DFT results

Formula; Symmetry; Method; Remark; Result
La7Sc8ThO24; Pm; HSE; -; total magnetic moment 0.00 μB/formula unit
Ba4Hf3O10; I4/mmm; HSE; -; net moment per formula unit 0.00 μB
ScTi2Ga2; P4/mbm; r²SCAN; -; total magnetic moment 0.00 μB/formula unit
HfTa3N6; P2_1/m; r²SCAN; -; total magnetic moment 0.00 μB/formula unit
CoAgCu; Imm2; GGA-PBEsol; another spin order may be lower; net moment per formula unit 1.59 μB
MnAu9Co2; P4/mmm; r²SCAN; another spin order may be lower; magnetic moment per formula unit 8.43 μB
Mn2Co3Pt3; Pmm2; GGA-PBEsol; another spin order may be lower; magnetic moment 10.58 μB/formula unit
Np2VCl8; C2/m; r²SCAN+U+rVV10; -; net moment per formula unit 5.00 μB
Pu4BiP3; Pm-3m; GGA-PBEsol; another spin order may be lower; total magnetic moment 19.91 μB per formula unit
Ti3O5; Cm; r²SCAN+U; -; magnetic moment 0.00 μB/formula unit
Cu3SeS2; Cmcm; r²SCAN+rVV10; -; magnetic moment per formula unit 0.00 μB
Hf(CN2)2; P4_2/mnm; GGA-PBE; -; total magnetic moment 0.00 μB per formula unit
FeZnSb2; P-3m1; r²SCAN; other calculations of this phase find no net moment; magnetic moment 1.54 μB/formula unit
LiCoRh2F12; R-3; r²SCAN+U+rVV10; the magnetic order is undecided; total magnetic moment per formula unit 6.00 μB
PbGaO(BO3); Pnma; r²SCANh; -; net magnetic moment 0.00 μB/formula unit
Cs2PdBr4Cl2; I4/mmm; r²SCAN+rVV10; -; magnetic moment 0.00 μB per formula unit
Fe4Mn3Pt; P4/mmm; optB88-vdW; another spin order may be lower; magnetic moment 14.28 μB per formula unit
TlSb; F-43m; r²SCAN; -; net moment 0.00 μB/formula unit
Mg2Ir6B; Fm-3m; r²SCAN; -; total magnetic moment per formula unit 0.00 μB
Th3Ni3Sb4; I-43d; r²SCAN; -; net magnetic moment 0.00 μB per formula unit
SrC4O4; I4/mcm; r²SCAN+rVV10; -; net moment 0.00 μB/formula unit
CoTeO4; P2_1/c; r²SCAN+U; -; total magnetic moment 0.00 μB per formula unit
Ni9Ge4B2; I-42m; r²SCAN; -; magnetic moment 0.00 μB per formula unit
Nb2CuBe3; R-3m; r²SCAN; the magnetic order is undecided; total magnetic moment 0.00 μB per formula unit
SrZn2N2; I4_1/amd; r²SCAN; -; magnetic moment 0.00 μB/formula unit
Ba4Mn3SnO12; R-3m; r²SCAN+U; -; total magnetic moment per formula unit 0.00 μB
RhCo2Pt; I-4m2; r²SCAN-L; another spin order may be lower; total magnetic moment 4.99 μB per formula unit
NbIrCoAl; F-43m; r²SCAN-L; -; total magnetic moment 2.00 μB per formula unit
Ba4SrTl2Bi; I4/mcm; GGA-PBEsol; -; total magnetic moment 0.00 μB per formula unit
FeCo2Pd; P4mm; GGA-PBE; another spin order may be lower; magnetic moment per formula unit 6.50 μB
GeSe; R-3m; r²SCAN+rVV10; -; total spin moment 0.00 μB per formula unit
Sr2Ag2CoO2Se2; I4/mmm; r²SCAN; another spin order may be lower; net moment 2.75 μB/formula unit